- Nd3AgSiS7 (P6_3): r2SCAN meta-GGA cell volume (24 atoms) 531.8 Å³
- ErPtIn (P-62m): r2SCAN meta-GGA cell volume 190.5 Å³, number of formula units Z 3, volume per atom 21.17 Å³
- Br2ICl (C2/m): HSE06+D3 cell volume (16 atoms) 591.8 Å³
- Ga35CrN36 (Cm): r2SCAN meta-GGA cell volume 1640 Å³, number of formula units Z 2